Simulation summary

LaMgP2Pd5 (space group No. 123) was studied in r2SCAN, where its energy above the convex hull equals 3 meV/atom, its atomisation energy per atom equals 4.56 eV/atom, its DOS at EF equals 0.22 per eV per atom, its γ_band equals 4.68 mJ/(mol K²) and its density equals 8.49 g/cm³. Within r2SCAN, PSY2 (space group No. 123) is found to have an energy above the convex hull of 0.0 meV/atom, an atomisation energy per atom of 5.78 eV/atom, a DOS at EF of 0.29 per eV per atom, a γ_band of 2.68 mJ/(mol K²) and a density of 4.55 g/cm³. Nb3CTe3 (space group P21/m) was studied in r2SCAN, where its energy above the convex hull equals 56 meV/atom, its atomisation energy per atom equals 5.36 eV/atom, its DOS at EF equals 0.37 per eV per atom, its γ_band equals 6.02 mJ/(mol K²), its density equals 7.53 g/cm³ and its formation enthalpy with spin-orbit coupling equals -0.538 eV/atom. Within r²SCAN+rVV10, La6N2Zn (space group No. 139) is found to have an energy above the convex hull of 87 meV/atom, an atomisation energy per atom of 4.80 eV/atom, a DOS at EF of 0.91 per eV per atom, a γ_band of 19.35 mJ/(mol K²) and a density of 6.54 g/cm³. Within r2SCAN, MgPd3Zn3 (space group No. 166) is found to have an energy above the convex hull of 58 meV/atom, an atomisation energy per atom of 3.15 eV/atom, a DOS at EF of 0.34 per eV per atom, a γ_band of 5.67 mJ/(mol K²) and a density of 8.10 g/cm³. Np3P4Zr (space group No. 65) was studied in r2SCAN, where its energy above the convex hull equals 0.0 meV/atom, its atomisation energy per atom equals 5.59 eV/atom, its DOS at EF equals 0.51 per eV per atom, its γ_band equals 9.68 mJ/(mol K²), its density equals 8.63 g/cm³ and its formation enthalpy with spin-orbit coupling equals -1.523 eV/atom. Cl6Cu2In (space group No. 15) was studied in r²SCAN+U+rVV10, where its energy above the convex hull equals 62 meV/atom, its DOS at EF equals 0.10 per eV per atom, its γ_band equals 2.07 mJ/(mol K²) and its density equals 3.61 g/cm³. Experiment gives FeSi2 (β, Cmce) a density of 4.93 g/cm³ (300 K). Within r2SCAN, gamma-FeSi2 is found to have an energy above the convex hull of 205 meV/atom, an atomisation energy per atom of 4.75 eV/atom, a DOS at EF of 0.76 per eV per atom, a γ_band of 5.40 mJ/(mol K²) and a density of 4.80 g/cm³. When CePt2Si2 (P4/nmm) is measured, the Sommerfeld coefficient is 120 mJ/(mol K²) (CaBe2Ge2 type, value reached near 2 K). CePt2Si2 (space group No. 129) was studied in r2SCAN, where its energy above the convex hull equals 0.0 meV/atom, its atomisation energy per atom equals 6.11 eV/atom, its DOS at EF equals 0.59 per eV per atom, its γ_band equals 6.95 mJ/(mol K²), its density equals 10.92 g/cm³ and its formation enthalpy with spin-orbit coupling equals -1.168 eV/atom. As2BTi6 (space group No. 189) was studied in r2SCAN, where its energy above the convex hull equals 0.0 meV/atom, its atomisation energy per atom equals 5.33 eV/atom, its DOS at EF equals 0.35 per eV per atom, its γ_band equals 7.47 mJ/(mol K²) and its density equals 5.59 g/cm³. Au12Zn3In (space group P4/mmm) was studied in r2SCAN, where its energy above the convex hull equals 29 meV/atom, its atomisation energy per atom equals 3.11 eV/atom, its DOS at EF equals 0.29 per eV per atom, its γ_band equals 10.9 mJ/(mol K²), its density equals 16.23 g/cm³ and its formation enthalpy with spin-orbit coupling equals -0.124 eV/atom. Within r2SCAN, AuPdZn5 (space group No. 123) is found to have an energy above the convex hull of 70 meV/atom, an atomisation energy per atom of 2.36 eV/atom, a DOS at EF of 0.29 per eV per atom, a γ_band of 4.76 mJ/(mol K²), a density of 9.46 g/cm³ and a formation enthalpy with spin-orbit coupling of -0.232 eV/atom. Within r2SCAN, Al2CuPd9 (space group No. 123) is found to have an energy above the convex hull of 63 meV/atom, an atomisation energy per atom of 4.42 eV/atom, a DOS at EF of 0.90 per eV per atom, a γ_band of 25.6 mJ/(mol K²) and a density of 10.34 g/cm³. Ag6In6La (space group No. 71) was studied in r2SCAN, where its energy above the convex hull equals 0.0 meV/atom, its atomisation energy per atom equals 2.98 eV/atom, its DOS at EF equals 0.26 per eV per atom, its γ_band equals 8.1 mJ/(mol K²) and its density equals 8.85 g/cm³. MoRuSi (space group Pnma) was studied in r2SCAN, where its energy above the convex hull equals 55 meV/atom, its atomisation energy per atom equals 5.93 eV/atom, its DOS at EF equals 0.50 per eV per atom, its γ_band equals 3.51 mJ/(mol K²) and its density equals 8.94 g/cm³. Within r2SCAN, CaNi2P2 (space group I4/mmm) is found to have an energy above the convex hull of 0.0 meV/atom, an atomisation energy per atom of 4.56 eV/atom, a DOS at EF of 0.41 per eV per atom, a γ_band of 4.75 mJ/(mol K²) and a density of 5.17 g/cm³. Within r2SCAN, Ac3Cu2O9Ru (space group No. 12) is found to have an energy above the convex hull of 1 meV/atom, an atomisation energy per atom of 5.70 eV/atom, a DOS at EF of 0.16 per eV per atom, a γ_band of 5.7 mJ/(mol K²), a density of 9.16 g/cm³ and a formation enthalpy with spin-orbit coupling of -2.346 eV/atom. Within r2SCAN, Al3CoY2 (space group No. 194) is found to have an energy above the convex hull of 12 meV/atom, an atomisation energy per atom of 4.44 eV/atom, a DOS at EF of 0.50 per eV per atom, a γ_band of 7.08 mJ/(mol K²) and a density of 4.66 g/cm³. NiSn8Sr4 (space group No. 25) was studied in r2SCAN, where its energy above the convex hull equals 132 meV/atom, its atomisation energy per atom equals 3.36 eV/atom, its DOS at EF equals 0.54 per eV per atom, its γ_band equals 16.5 mJ/(mol K²), its density equals 5.87 g/cm³ and its formation enthalpy with spin-orbit coupling equals -0.447 eV/atom. MgZr3O (space group Pm-3m) was studied in r2SCAN, where its energy above the convex hull equals 114 meV/atom, its atomisation energy per atom equals 5.43 eV/atom, its DOS at EF equals 0.79 per eV per atom, its γ_band equals 9.30 mJ/(mol K²) and its density equals 5.70 g/cm³. Within r2SCAN, Am5CmN6 (space group C2/m) is found to have an energy above the convex hull of 0.0 meV/atom, an atomisation energy per atom of 5.01 eV/atom, a DOS at EF of 0.83 per eV per atom, a γ_band of 2.36 ×10⁻⁴ k_B/K per atom, a density of 13.65 g/cm³ and a net magnetic moment of 37 μB per formula unit. Ge4Pd3SnSr2 (space group No. 115) was studied in r2SCAN, where its energy above the convex hull equals 40 meV/atom, its atomisation energy per atom equals 4.08 eV/atom, its DOS at EF equals 0.34 per eV per atom, its γ_band equals 7.9 mJ/(mol K²), its density equals 7.21 g/cm³ and its formation enthalpy with spin-orbit coupling equals -0.611 eV/atom. Within r2SCAN, Au3CaSn2 (space group No. 12) is found to have an energy above the convex hull of 24 meV/atom, an atomisation energy per atom of 3.59 eV/atom, a DOS at EF of 0.31 per eV per atom, a γ_band of 4.38 mJ/(mol K²), a density of 10.87 g/cm³ and a formation enthalpy with spin-orbit coupling of -0.445 eV/atom. Within r2SCAN, Y5RuPd4 (space group P4/mmm) is found to have an energy above the convex hull of 19 meV/atom, an atomisation energy per atom of 5.13 eV/atom, a DOS at EF of 0.47 per eV per atom, a γ_band of 11.1 mJ/(mol K²) and a density of 7.68 g/cm³.